Simulation summary

| crystal | symmetry | functional | result |
|---|---|---|---|
| Ag8CuIn3 | P3m1 | GGA-PBEsol | unit-cell volume (Z = 1) 217.4 Å³; volume per atom 18.12 Å³ |
| Li2HfVO4 | P4/mmm | GGA-PBEsol | unit-cell volume 73.11 Å³; number of formula units Z 1 |
| Na2TlInBr4 | Imma | PET-MAD-S 1.6 (machine-learned potential) | unit-cell volume 1005 Å³; number of atoms in the cell 32 |
| ScGaN2 | R-3m | MACE-MPA-0 (machine-learned potential) | unit-cell volume (hexagonal axes) 126.5 Å³; number of formula units Z 3 |
| luzonite-type InGa3N4 | - | HSE | unit-cell volume 98.56 Å³; number of atoms in the cell 8; volume per atom 12.32 Å³ |
| dolomite CaMg(CO3)2 | R-3 | SCAN | unit-cell volume (hexagonal axes, Z = 3) 315.9 Å³; volume per atom 10.53 Å³ |
| pyroxene-type BiGaO3 | - | GGA-PBEsol | unit-cell volume 276.4 Å³; number of formula units Z 4 |
| TaCo4Al3 | P4/mmm | GGA-PBEsol | unit-cell volume 94.73 Å³; number of atoms in the cell 8 |
| Cu3As | Pm-3m | GGA-PBEsol | unit-cell volume 91.64 Å³; number of atoms in the cell 4 |
| TiNbSb | I4mm | MS0 | unit-cell volume 110.1 Å³; number of formula units Z 2 |
| NaBiS2 | P4/mmm | LDA | unit-cell volume (4 atoms) 88.05 Å³; volume per atom 22.01 Å³ |
| MgCdS2 | Pmc21 | r²SCAN | unit-cell volume 191.7 Å³; number of formula units Z 2 |
| Ba3Ho2P4S16 | Pbcn | vdW-DF2 | unit-cell volume (100 atoms) 2696 Å³ |
| Ga3In2P4Sb | Cm | r²SCAN+rVV10 | unit-cell volume 472.6 Å³; number of formula units Z 2; volume per atom 23.63 Å³ |
| MoSi3C4 | P3m1 | MACE-MPA-0 (machine-learned potential) | unit-cell volume (8 atoms) 88.48 Å³ |
| AgZnH3 | Pm-3m | GGA-PBE | unit-cell volume (5 atoms) 49.03 Å³; volume per atom 9.805 Å³ |